DFT results

γ-FeO$_2$H (space group No. 36) | r2SCAN+rVV10 | largest atom-resolved magnetic moment: 3.81 Bohr magnetons | saturation magnetic polarisation J$_s$: 0.00 T | E(lowest non-FM order) − E(FM): -178 meV per magnetic atom; vs measured: FeO2H (α (goethite), Pnma): ordered moment 4 μB (for Fe); FeO2H (goethite, Pnma): saturation magnetisation 0.0025 T (weak moment from uncompensated spins at vacancies)
FeAs$_4$ (space group No. 20), tin-for-arsenic substitution (SnAs), site 8c at 0.18 0.19 0.62, in the growth that favours it most | r2SCAN with HSE06 band edges | formation energy in the 0 charge state with the Fermi level at the valence band maximum: 1.74 eV | formation energy in the -1 charge state with the Fermi level at the valence band maximum: 1.76 eV
AuCsO$_2$ (space group No. 63) | DFT (r2SCAN) | volume: 24.7 A^3/atom
Sn$_6$CuCo (space group No. 148) | DFT (r2SCAN) | formation energy from the elements: 0.20 eV atom⁻¹